Computed values

crystal, space group, theory, result
TiAgCsCl6, "P312, #149", r2SCAN+rVV10, in-plane (ab) hole effective mass 9.2 mₑ
PdCr2O6, Pnnm, r2SCAN+U, effective hole mass parallel to b 4.1 mₑ; hole effective mass along the a axis 4.1 mₑ; hole eff. mass (c direction) 6.3 mₑ
FeMgTeO6, "P312, #149", r2SCAN+U, in-plane (ab) hole effective mass 8.0 mₑ; hole eff. mass (c direction) 14 mₑ
IrSI, "Pmmn, #59", r2SCAN+rVV10, effective hole mass parallel to b 0.088 mₑ; hole eff. mass (c direction) 0.92 mₑ; hole effective mass along the a axis 1.5 mₑ